With r²SCAN+U+rVV10, we obtain for potassium thallium cobalt chloride (KTl3Co2Cl8) (space group P-3m1) an electrons per atom (filled shells, K 3p) of 6.0, a band centre from the valence band top (filled shells, K 3p) of -11.66 eV, an electrons per atom (filled shells, Tl 6s) of 1.9, a band centre from the valence band top (filled shells, Tl 6s) of -3.27 eV, an electrons per atom (filled shells, Tl 6p) of 0.6 and an electrons per atom (filled shells, Co 3d) of 7.2.
With r2SCAN, we obtain for calcium silver gold germanide (Ca2AgAu4Ge3) (space group P-4m2) an electrons per atom (filled shells, Ge 4p) of 3.4 and a band centre from the Fermi level (filled shells, Ge 4p) of -3.31 eV.
With r²SCAN+U, we obtain for TlCuPO4 (space group C2/c) an electrons per atom (filled shells, Tl 6s) of 1.8, a band centre from the valence band top (filled shells, Tl 6s) of -2.50 eV, an electrons per atom (filled shells, Tl 6p) of 0.6, a band centre from the valence band top (filled shells, Tl 6p) of -2.89 eV, an electrons per atom (filled shells, Cu 3d) of 9.2 and a band centre from the valence band top (filled shells, Cu 3d) of -3.71 eV.
With r2SCAN, we obtain for scheelite-type lutetium vanadate (space group I4_1/a) an electrons per atom (filled shells, O 2p) of 4.8 and a band centre from the valence band top (filled shells, O 2p) of -2.38 eV.
With r2SCAN, we obtain for CaZnGaAl2 intermetallic (space group I4mm) an electrons per atom (filled shells, Zn 3d) of 9.9, a band centre from the Fermi level (filled shells, Zn 3d) of -7.92 eV, an electrons per atom (filled shells, Ga 4s) of 1.2, a band centre from the Fermi level (filled shells, Ga 4s) of -6.89 eV, an electrons per atom (filled shells, Ga 4p) of 2.9 and a band centre from the Fermi level (filled shells, Ga 4p) of -2.98 eV.
Calculations on CaPtZnGa2 (space group Imm2) with r2SCAN yield an electrons per atom (filled shells, Ga 4p) of 2.6 and a band centre from the Fermi level (filled shells, Ga 4p) of -3.15 eV.
With r2SCAN, we obtain for Hf3NbMn8 (space group P3m1) an electrons per atom (filled shells, Hf 5d) of 3.2, a band centre from the Fermi level (filled shells, Hf 5d) of -1.98 eV, an electrons per atom (filled shells, Nb 4d) of 4.4, a band centre from the Fermi level (filled shells, Nb 4d) of -1.90 eV, an electrons per atom (filled shells, Mn 3d) of 5.7 and a band centre from the Fermi level (filled shells, Mn 3d) of -2.82 eV.
With r²SCAN+rVV10, we obtain for cesium yttrium thorium selenide (Cs3YTh2Se6) (space group C2/m) an electrons per atom (filled shells, Se 4p) of 4.7 and a band centre from the Fermi level (filled shells, Se 4p) of -4.07 eV.